DFT results

a dielectric-dependent hybrid+SOC run on PbHfO3/CaZrO3 on CaZrO3(001) (remark: this method failed a lab check: barrier for electrons) finished: conduction-band offset (second layer minus the first layer) = 1.973 eV
a dielectric-dependent hybrid+SOC run on junction between β-AlGaO3 and β-(Al0.125Ga0.875)2O3 (substrate: β-(Al0.125Ga0.875)2O3(001)) finished: conduction-band offset (second layer minus the first layer) = -0.732 eV, theoretical band gap of the first layer = 6.114 eV, theoretical band gap of the second layer = 5.297 eV
HSE06+SOC run on junction between InAlAs (87.5% In) and InAlAs (37.5% In) (substrate: In0.875Al0.125P(110)) finished: conduction-band offset (second layer minus the first layer) = 0.635 eV, valence-band offset (first layer minus the second layer) = 0.448 eV, theoretical band gap of the first layer = 0.622 eV, theoretical band gap of the second layer = 1.70 eV
HSE06+SOC run on junction between InGaAs (68.75% In) and Al0.8125Ga0.1875As0.375Sb0.625 (substrate: In0.75Al0.25As(001)) finished: conduction-band offset (second layer minus the first layer) = 1.14 eV, valence-band offset (first layer minus the second layer) = -0.0900 eV, theoretical band gap of the first layer = 0.405 eV, theoretical band gap of the second layer = 1.46 eV
HSE06+SOC run on junction between AlGaAs (12.5% Al) and AlGaAs (25% Al) (substrate: GaAs(001)) finished: conduction-band offset (second layer minus the first layer) = 0.111 eV, valence-band offset (first layer minus the second layer) = 0.0737 eV, theoretical band gap of the first layer = 1.44 eV, theoretical band gap of the second layer = 1.62 eV
HSE06+SOC run on junction between AlGaP (6.25% Al) and Al0.375Ga0.625As0.0625P0.9375 (substrate: In0.125Ga0.875P(110)) finished: conduction-band offset (second layer minus the first layer) = -0.159 eV, valence-band offset (first layer minus the second layer) = 0.153 eV, theoretical band gap of the first layer = 2.179 eV, theoretical band gap of the second layer = 2.173 eV
HSE06+SOC run on junction between In0.375Ga0.625As0.3125Sb0.6875 and InAlAs (25% In) (substrate: In0.625Al0.375As(001)) finished: conduction-band offset (second layer minus the first layer) = 0.367 eV, valence-band offset (first layer minus the second layer) = 0.945 eV, theoretical band gap of the first layer = 0.371 eV, theoretical band gap of the second layer = 1.68 eV
HSE06+SOC run on junction between Zn0.5Cd0.5S0.75Se0.25 and Hg0.6875Zn0.1875Mg0.125S (substrate: GaAs(001)) finished: conduction-band offset (second layer minus the first layer) = -0.903 eV, valence-band offset (first layer minus the second layer) = -0.224 eV, theoretical band gap of the first layer = 2.288 eV, theoretical band gap of the second layer = 1.160 eV
a dielectric-dependent hybrid+SOC run on SrZr0.5Sn0.5O3/KTaO3 on SrZr0.5Sn0.5O3(001) (remark: this method failed a lab check: barrier for electrons) finished: conduction-band offset (second layer minus the first layer) = -2.446 eV
a dielectric-dependent hybrid+SOC run on YScO3/LaAl0.75Sc0.25O3 on YScO3(001) (remark: this method failed a lab check: barrier for electrons) finished: conduction-band offset (second layer minus the first layer) = -0.654 eV
HSE06+SOC run on junction between InAlN (12.5% In) and AlGaN (6.25% Al) (substrate: ZnO(0001)) finished: conduction-band offset (second layer minus the first layer) = -0.618 eV, theoretical band gap of the first layer = 4.152 eV, theoretical band gap of the second layer = 3.141 eV
HSE06+SOC run on junction between AlGaAs (12.5% Al) and AlAsP (62.5% P) (substrate: GaAs(001)) finished: conduction-band offset (second layer minus the first layer) = -0.253 eV, valence-band offset (first layer minus the second layer) = 0.709 eV, theoretical band gap of the first layer = 1.44 eV, theoretical band gap of the second layer = 1.90 eV
HSE06+SOC run on junction between InGaAs (6.25% In) and Al0.1875Ga0.8125As0.75Sb0.25 (substrate: GaAs(001)) finished: conduction-band offset (second layer minus the first layer) = 0.258 eV, valence-band offset (first layer minus the second layer) = -0.259 eV, theoretical band gap of the first layer = 1.19 eV, theoretical band gap of the second layer = 1.19 eV
a dielectric-dependent hybrid+SOC run on junction between PbZrO3 and SrHf0.75Ti0.25O3 (substrate: PrScO3(001)) (remark: this method failed a lab check: barrier for electrons) finished: conduction-band offset (second layer minus the first layer) = 0.358 eV
a dielectric-dependent hybrid+SOC run on junction between CaSnO3 and K0.5Ag0.5SbO3 (substrate: SrTiO3(001)) (remark: this method failed a lab check: barrier for electrons) finished: conduction-band offset (second layer minus the first layer) = -2.817 eV
HSE06+SOC run on junction between In0.8125Al0.0625Ga0.125P and In0.75Ga0.25As0.875P0.125 (substrate: InP(001)) finished: conduction-band offset (second layer minus the first layer) = -0.465 eV, valence-band offset (first layer minus the second layer) = -0.418 eV, theoretical band gap of the first layer = 1.448 eV, theoretical band gap of the second layer = 0.565 eV
a dielectric-dependent hybrid+SOC run on junction between BiSc0.5In0.5O3 and Ca0.5Pb0.5Hf0.75Ti0.25O3 (substrate: BiSc0.5In0.5O3(001)) (remark: this method failed a lab check: barrier for electrons) finished: conduction-band offset (second layer minus the first layer) = 0.058 eV